First-principles data

Compound  Symmetry  Functional  max. longitudinal piezo coefficient e [C/m²]  Maximum longitudinal piezoelectric strain constant [pC/N]  Maximum shear piezoelectric charge constant [pC/N]  Magnitude of d$_h$ [pC/N]  Maximum longitudinal piezoelectric voltage coefficient [mV m/N]  Maximum thickness-mode electromechanical coupling coefficient k_t² [%]
CaZn$_2$Ti$_2$O$_7$  Imm2  r2SCAN  1.42  14.6  19.0  6.3  123  12.4